Compound; Space group; System; Functional; Remark; Seebeck coefficient (1e+18 cm⁻³ doping, 600 K) [uV/K]; Seebeck coefficient (1e+19 cm⁻³ doping, 600 K) [uV/K]; Seebeck coefficient (1e+20 cm⁻³ doping, 600 K) [uV/K]; Seebeck coefficient (1e+21 cm⁻³ doping, 600 K) [uV/K]
AgCuGa2Te2Se2; C2, #5; holes in the valence band; r²SCAN+SOC; The undoped crystal's own electrons and holes change the coefficient by 10 μV/K or more up to 10¹⁸ per cm³ at 600 K and up to 10¹⁹ at 900 K, and the second set's often at heavier doping and lower temperature too. Those values, of which some even have their sign reversed, hang on the gap, and on giving electrons and holes the same relaxation time. r2SCAN usually makes a gap too narrow. HSE06 gives these bands a gap of 1.07 eV; 539; 388; 212; 97
CoSc7Br12; R-3, #148; holes in the valence band; r²SCAN+SOC; The undoped crystal's own electrons and holes change the coefficient by 10 μV/K or more up to 10¹⁹ per cm³ at 300 K, up to 10²¹ at 600 K and up to 10²¹ at 900 K, and the second set's often at heavier doping and lower temperature too. Those values hang on the gap, and on giving electrons and holes the same relaxation time. r2SCAN usually makes a gap too narrow. HSE06 gives these bands a gap of 0.64 eV; 157; 160; 182; 168